Calculated properties

Task: estimate the HSE06 result for MgCd₃Zn₂Te₅Se in No. 8.
Answer: unit cell volume (Z = 2) 763.1 Å³

Q: What does MACE-MPA-0 (machine-learned potential) give for MnNi₂InN in No. 123?
A: The cell volume (5 atoms) is 61.07 Å³.